Simulation summary

[r2SCAN] Rh₂Pb₂O₇ pyrochlore: ΔE_hull = 0.0 meV/atom, cohesive energy per atom = 4.42 eV/atom, density = 9.26 g/cm^3, SOC-corrected formation energy = -1.062 eV/atom
[r2SCAN+rVV10] Tl2Ge2Se5 (C2/c): ΔE_hull = 0.0 meV/atom, cohesive energy per atom = 3.33 eV/atom, density = 6.06 g/cm^3, SOC-corrected formation energy = -0.371 eV/atom; vs observed: density 6 g/cm³ (Tl4Ge4S10 type, X-ray density, X-ray diffraction)
[r2SCAN] amorphous N₅₇.₁₄Si₄₂.₈₆, lithium dopant on a silicon site, mean across sites (remark: the same calculation in HSE06 failed its lab check in oxides; a learned potential made the glass): (1−/2−) CTL above the VBM = 1.47 eV, (2−/3−) CTL above the VBM = 1.82 eV, (1−/3−) CTL above the VBM = 1.65 eV
[r2SCAN] Al₂In₄Sb₃As₃ (P-4m2): unit-cell edge length a = 4.380 Å, lattice parameter c = 18.61 Å, density = 5.130 g/cm^3, average nearest-neighbor distance = 2.644 Å, minimum first-shell coordination distance d_min of Sb = 2.662 Å, maximum first-shell bond length around antimony = 2.795 Å
[r2SCAN] Ni₉TiHf₂ (P4/mmm): calculated band gap including spin-orbit coupling = 0.00 eV
[HSE06] LaAu3F12 (R-3c): calculated lowest direct bandgap = 4.52 eV, calculated band gap including spin-orbit coupling = 4.39 eV, calculated min. direct gap (incl. SOC) = 4.39 eV
[r2SCAN] Cu₇Sc₂ (R-3m): Sc 3d PDOS at E_F (states/eV/Sc atom) = 1.33, Cu 3d PDOS at E_F (states/eV/Cu atom) = 0.16
[r2SCAN] CuCoTi₂ (Fm-3m): ε_1 at 633 nm = 4.5, imaginary permittivity ε″ at 633 nm = 14
[r2SCAN+U+rVV10] Co₈TeO₁₀ (I-4m2): total magnetic moment per atom = 0.00 μ_B/atom
[r2SCAN] Zn₄Cu₉La (I4/mcm): bulk modulus K = 118 GPa
[r2SCAN] AlGaAg₂O₄ (P-3m1), 600 K: 50% thermal conductivity accumulation frequency = 112 cm⁻¹, 90% thermal conductivity accumulation frequency = 345 cm⁻¹
[r2SCAN+rVV10 with HSE06 band edges] Fm-3m TiN(100) on R-3m Sr3P2O8(01-12) (remark: this method failed a lab check: a barrier's change between two metals on one substrate): electron barrier height = 2.42 eV, hole barrier height = 5.11 eV